Calculated properties

Crystal; Space group; Method; Remark; Result
Al4S4TeSe; Cm; HSE06+D3(BJ); -; "unit cell volume 420.0 Å³; number of atoms in the cell 20"
Zn2SnS4; I-42m; DFT (LDA); -; unit cell volume (Z = 2) 293.0 Å³
SnSiO4; C2; SevenNet-0 (machine-learned potential); -; "unit cell volume 461.6 Å³; number of formula units Z 4"
CrB-type YGe; -; r2SCAN+rVV10; -; "unit cell volume 180.1 Å³; number of atoms in the cell 8"
δ-WN; P-6m2; DFT-PBEsol; -; "unit cell volume 20.20 Å³; number of atoms in the cell 2"
KAgCeF6; P-3; DFT (r2SCAN); -; unit cell volume (Z = 2) 267.8 Å³
Ba2SrCa7Mg2; I4mm; DFT (r2SCAN); -; "unit cell volume 1052 Å³; number of atoms in the cell 24; volume per atom 43.83 Å³"
PbHg5S6; P3m1; PET-OMat-S (machine-learned potential); -; "unit cell volume 340.3 Å³; number of atoms in the cell 12; volume per atom 28.36 Å³"
rocksalt cadmium sulfide; Fm-3m; HSE06+D3; -; unit cell volume (8 atoms) 155.5 Å³
tetragonal barium molybdate; -; DFT (LDA); -; "unit cell volume 376.1 Å³; number of formula units Z 4; volume per atom 15.67 Å³"
PdPtF8; Imm2; HSEsol; -; "unit cell volume 253.0 Å³; number of formula units Z 2; volume per atom 12.65 Å³"
B7As3Sb4; R3; DFT-PBEsol; -; "unit cell volume (hexagonal axes) 670.9 Å³; number of atoms in the cell 42"
LiZnSbS4; I-4; r2SCAN+rVV10; -; "unit cell volume 322.4 Å³; number of atoms in the cell 14; volume per atom 23.03 Å³"
Sr2SeS; P4/mmm; PET-OMat-S (machine-learned potential); -; "unit cell volume 118.5 Å³; number of atoms in the cell 4; volume per atom 29.63 Å³"
rock-salt GeC; Fm-3m; PET-OMat-S (machine-learned potential); -; unit cell volume (8 atoms) 84.04 Å³
BeTe3; P-421m; DFT-PBE; -; "unit cell volume 254.7 Å³; number of atoms in the cell 8"
Ag4Au5Pd; P2/m; DFT (r2SCAN); -; "unit cell volume (10 atoms) 171.0 Å³; volume per atom 17.10 Å³"
Sb4S3Se3; Pmc21; PBE+D3(BJ); -; "unit cell volume 493.0 Å³; number of atoms in the cell 20"
dicalcium aluminate (Ca2Al2O5); Ima2; DFT (r2SCAN); -; "unit cell volume 406.1 Å³; number of atoms in the cell 36"
Lu2ZnS4; Fd-3m; DFT-PBEsol; -; "unit cell volume 1219 Å³; number of formula units Z 8"
CuAlP2S6; R3; r2SCAN+rVV10; -; "unit cell volume (hexagonal axes) 593.4 Å³; number of atoms in the cell 30"
Mg2GaBiO6; R3; hybrid DFT (HSE06); -; "unit cell volume (hexagonal axes) 326.3 Å³; number of atoms in the cell 30"
SnSiO3; R-3; DFT-PBEsol; -; unit cell volume (hexagonal axes, 30 atoms) 406.0 Å³
orthorhombic ruthenium diboride; -; DFT-PBEsol; -; "unit cell volume (Z = 2) 53.03 Å³; volume per atom 8.839 Å³"
MgAgSn; I4/mmm; DFT-PBEsol; -; unit cell volume (Z = 4) 254.7 Å³
MgNi2Pd2Ag4; Immm; SevenNet-l3i5 (machine-learned potential); -; "unit cell volume 284.5 Å³; number of atoms in the cell 18; volume per atom 15.81 Å³"
CuMgS2; R3m; DFT (r2SCAN); -; "unit cell volume (hexagonal axes) 239.4 Å³; number of formula units Z 3"
Cs2TlInF6; Fm-3m; DFT (r2SCAN); -; "unit cell volume 845.0 Å³; number of formula units Z 4; volume per atom 21.12 Å³"
GaAl6N3As4; C2/m; DFT-PBEsol; -; unit cell volume (Z = 2) 426.3 Å³
PdCuPO; P4/nmm; DFT-PBEsol; -; unit cell volume (8 atoms) 121.6 Å³
Mn2FeAl; Fm-3m; DFT-PBEsol; not the ground state; unit cell volume (16 atoms) 194.0 Å³
A15 trichromium silicide; -; SCAN; -; unit cell volume (8 atoms) 88.55 Å³